Computed values

Ga<sub>4</sub>ZnCu<sub>3</sub>Sr<sub>2</sub> [P-4m2] by r²SCAN -> CIELAB lightness L* 86, CIELAB a* 0.00, b* 5, CIE 1976 a,b chroma 5